DFT results

Calculations on LaAcNi4P4 (space group #65) with r2SCAN yield a volume of the conventional unit cell of 334.2 Å³ and a number of formula units Z of 2.

Calculations on LiCaCrF6 (space group P-31c) with r²SCAN+U yield a unit cell volume of 219.1 Å³, a number of atoms in the cell of 18 and a volume per atom of 12.17 Å³.